Simulation summary

According to HSE06 hybrid DFT, a selenium substitutional on indium in glassy InGaZnO₄ (remark: this method failed its lab check; a learned potential made the glass) has a standard deviation over sites of the transition level above valence band (+2/+1) of 0.28 eV.